* trigonal NaLiNb2S4 (sodium lithium niobium sulfide) (P-3m1, No. 164): DFT (PBEsol) volume of the conventional unit cell 131.2 Å³, number of formula units Z 1
* hexagonal V3GaC2 (vanadium gallium carbide) (P6_3/mmc, No. 194): r2SCAN meta-GGA volume of the conventional unit cell 129.8 Å³, number of atoms in the cell 12, volume per atom 10.82 Å³
* wurtzite mercuric telluride: r2SCAN meta-GGA (remark: doubtful) volume of the conventional unit cell 142.5 Å³, number of atoms in the cell 4, volume per atom 35.63 Å³
* FePt (R-3m): EAM (force field) volume of the conventional unit cell (hexagonal axes, 6 atoms) 75.82 Å³
* orthorhombic Si2GeO6 (C222, No. 21): PET-OMat-S (machine-learned potential) volume of the conventional unit cell (18 atoms) 268.0 Å³, volume per atom 14.89 Å³
* tetragonal WRhCo2 intermetallic (P4/mmm, No. 123): DFT (PBEsol) volume of the conventional unit cell (Z = 1) 48.88 Å³
* hexagonal Pd3Ga intermetallic (P6_3/mmc, No. 194): MACE-MPA-0 (machine-learned potential) volume of the conventional unit cell (Z = 2) 121.4 Å³, volume per atom 15.17 Å³
* tetragonal LaAuCuGa2 intermetallic (P4/nmm, No. 129): PET-OMat-S (machine-learned potential) volume of the conventional unit cell 198.9 Å³, number of formula units Z 2, volume per atom 19.89 Å³